Computed values

PET-MAD-S 1.6 (machine-learned potential) predicts that Zr₄IrPt₇Ag₄ intermetallic (C2/m, no. 12) (small pair separation) has an energy of the pair relative to the two isolated defects of 0.006 eV.